Simulation summary

With DFT-r2SCAN, we obtain for Mn2WCo3Pt3Ni3 in P-1 (remark: another spin order may be lower) a net moment per formula unit of 13.86 μB.
Calculations on Ge13Sb13Te32 in P1 with r2SCAN+rVV10 yield a net moment of 0.00 μB/formula unit.
With DFT-r2SCAN, we obtain for Ca24Ru5VO36 in P-3 (remark: the magnetic order is undecided) a magnetic moment of 3.00 μB/formula unit.
Calculations on CuBe in Pm-3m with r2SCAN+rVV10 yield a net magnetic moment of 0.00 μB per formula unit.
Calculations on Cs8K4La4H3F21 in P-1 with DFT-r2SCAN yield a net magnetic moment of 0.00 μB per formula unit.
Calculations on K2Ni3Te4 in Fmmm with DFT-PBE yield a magnetic moment per formula unit of 0.00 μB.
With r2SCANh, we obtain for SrMg2Si2 in I4/mmm a total magnetic moment per formula unit of 0.00 μB.
Calculations on Co6Pd2Ni in C2/m with DFT-PBEsol (remark: another spin order may be lower) yield a total magnetic moment per formula unit of 11.47 Bohr magnetons.